Computed values

DFT (r2SCAN) run on monoclinic Ca₅MgS₆ (space group C2/m) finished: bulk modulus = 63 GPa